Computed values

Compound	Theory	Remark	Result
Mg/a-HfSiO4 gate stack	r²SCAN	a learned potential made the glass	electrode work function (WF) after interface cleavage 3.52 eV
crystalline Mo3TiN4/a-ZrO2 gate stack, with 4.5 interfacial O atoms per nm²	r²SCAN	a learned potential made the glass	electrode work function (WF) after interface cleavage 5.917 eV
SbTi on amorphous HfO2	r²SCAN	a learned potential made the glass	electrode work function (WF) after interface cleavage 3.87 eV; unrelaxed W_ad 1.21 J m-2
Ir3Mg/a-Al2O3 gate stack	r²SCAN	a learned potential made the glass	electrode work function (WF) after interface cleavage 3.44 eV; unrelaxed W_ad 1.91 J m-2
crystalline OsW/a-Al2O3 gate stack, with 7 interfacial O atoms per nm²	r²SCAN	a learned potential made the glass	electrode work function (WF) after interface cleavage 5.574 eV; unrelaxed W_ad 1.411 J m-2